Calculated properties

[r²SCAN+rVV10] CsSbBSe3 in C2/m, #12: net moment per formula unit = 0.00 μB
[r2SCAN] LuYSeF4 in R3m, #160: net moment per formula unit = 0.00 μB